compound, space group, system, method, remark, result
WSeS (tungsten sulfoselenide), "P6̄m2, hexagonal", temperature: 300, Boltzmann equation in r2SCAN+rVV10, -, "average κL at 300 K (BTE, r2SCAN) 76.13 W/(m K); mode-averaged phonon linewidth normalized by frequency at 300 K in r2SCAN with van der Waals corrections 0.2 %; coherence fraction κC/(κP + κC) at 300 K from r2SCAN BTE calculations 0.10 %"
zircon-type lanthanum vanadate, -, -, PET-OMAD-S (machine-learned potential), -, C44 20.08 GPa; highest Γ-point phonon frequency of the simulation cell 842.3 cm-1; Poisson's ratio νH in the Hill approximation 0.286; longitudinal sound velocity vl (polycrystalline) 4.696 km s⁻¹; aggregate shear-wave velocity VS 2.571 km s⁻¹; Debye characteristic temperature from elastic data 342.6 K
rocksalt calcium telluride, "Fm3̄m, cubic", valence-band holes, HSE06+SOC, -, (S²σ/τ)_max at T = 300 K 4.9 ×10¹⁰ W/(m K² s); (S²σ/τ)_max at T = 600 K 13 ×10¹⁰ W/(m K² s); (S²σ/τ)_max at T = 900 K 23 ×10¹⁰ W/(m K² s)
HfFeIrGa, "F4̄3m, cubic", -, PBEsol, -, Poisson's ratio νH in the Hill approximation 0.301; longitudinal sound velocity vl (polycrystalline) 4.972 km s⁻¹; aggregate shear-wave velocity VS 2.655 km s⁻¹; Debye characteristic temperature from elastic data 363.6 K
Cu₃Ni₃Li₂, "R3̄m, rhombohedral", 1 + 1 superlattice, PBEsol, -, formation energy per atom 0.02 eV/atom
Tl4CdI6, P4/mnc, -, r2SCAN+rVV10, -, band gap pressure coefficient -124 meV/GPa; computed volumetric deformation potential of the energy gap 2.38 eV; computed rate of change of the minimum vertical gap with the natural logarithm of volume 2.38 eV; K 19.2 GPa
W3MoS8, P-6m2, "neutral W vacancy, site 1a at 0 0 0, W-rich", r2SCAN+rVV10, -, defect formation energy (no ionic relaxation) 7.06 eV; ΔM_tot 0.0 Bohr magnetons
Nd(NH₂SO₃)₃·2H₂O, "P1̄, triclinic", -, r2SCAN+rVV10, -, H–O nearest-neighbor distance 0.97 Å; N–H nearest-neighbor distance 1.02 Å; S–O nearest-neighbor distance 1.45 Å; Nd–O nearest-neighbor distance 2.40 Å
C₂H₅CdN₃O₅S, "P1̄, triclinic", -, r2SCAN+rVV10, -, N 2p orbital occupancy per atom 3.6; occupied N 2p band center relative to the valence band maximum -4.70 eV; H 1s orbital occupancy per atom 0.5; occupied H 1s band center relative to the valence band maximum -6.90 eV; S 3p orbital occupancy per atom 1.2; occupied S 3p band center relative to the valence band maximum -5.80 eV
Ba₂GeTe₂F₂, "P4̄m2, tetragonal", -, r2SCAN+rVV10, -, Ba 5p orbital occupancy per atom 6.0; occupied Ba 5p band center relative to the valence band maximum -13.19 eV; Ge 4s orbital occupancy per atom 1.9; occupied Ge 4s band center relative to the valence band maximum -7.11 eV; Ge 4p orbital occupancy per atom 2.0; occupied Ge 4p band center relative to the valence band maximum -3.39 eV
CO2, Pa-3, -, rev-vdW-DF2, doubtful: the result may have an error that comes from the set-up or the analysis, minimum optical phonon frequency ω_min at the Γ point (imaginary modes negative) -195.5 cm-1
zincblende indium(III) nitride, -, -1% uniaxial strain along [110], r2SCAN, -, strain energy Es 0.796 meV atom⁻¹; uniaxial normal stress (compression negative) -1.525 GPa
BaBi₃, "Pm3̄m, cubic", -, r2SCAN+rVV10, -, G 18 GPa; Young's modulus E 48 GPa
BaFeRhO₆, "P312, trigonal", -, r2SCAN+U, -, Fe–O nearest-neighbor distance 1.86 Å; Rh–O nearest-neighbor distance 1.94 Å; Ba–O nearest-neighbor distance 2.67 Å
LaY7O12, C2/c, "neutral O vacancy, site 8f at 0.13 0.36 0.03, O-rich", r2SCAN, -, E_f 6.93 eV
TaMo₃, "Immm, orthorhombic", -, r2SCAN, -, calculated density 12.06 g cm⁻³; formation energy ΔEcp relative to the most competing phases 9 meV atom⁻¹; atomization energy per atom 6.32 eV/atom; DOS(EF) 0.42 per eV per atom